Calculated properties

compound, space group, theory, remark, result
CaMn₂O₄, #174, r2SCAN+U, -, total magnetic moment 0.00 μB per formula unit
PdMo₁₃S₂₆, #146, r2SCAN+rVV10, -, total spin moment 0.00 μB per formula unit
CsCl-type ZrOs, -, DFT (r2SCAN), -, total spin moment 0.00 μB/formula unit
Ba₂YCuO₅, #63, DFT (r2SCAN), -, net moment 0.00 μB/formula unit
Cu₂GeTeS₂, #9, r2SCAN+rVV10, -, magnetic moment 0.00 μB/formula unit
HfNb₂O₇, #205, DFT (r2SCAN), -, total spin moment 0.00 μB per formula unit
SrLaMgTaO₆, #7, DFT (r2SCAN), -, net moment 0.00 μB per formula unit
Ba₆As₂PS, #14, r2SCAN+rVV10, -, total spin moment 0.98 μB/formula unit
NbZnGa₂, #139, revTPSS, -, magnetic moment 0.00 μB per formula unit
GdPdGa, #189, MVS, another spin order may be lower, magnetic moment 7.37 μB per formula unit
Ir₂Al₃, #139, DFT (r2SCAN), the magnetic order is undecided, total magnetic moment per formula unit 0.00 μB
TiFe₃Si₂, #164, DFT (r2SCAN), -, magnetic moment 0.00 μB per formula unit
NbAsS, #71, DFT (r2SCAN), the magnetic order is undecided, magnetic moment 0.4 μB/formula unit
Mg₇Fe₂O₉, #225, r2SCAN+U, the magnetic order is undecided, total magnetic moment 8.00 μB/formula unit
Fe₂Co₂Ni, #12, DFT (PBEsol), another spin order may be lower, magnetic moment 9.13 μB per formula unit
Ta₂Au₂Ge, #11, DFT (r2SCAN), -, net magnetic moment 0.00 μB/formula unit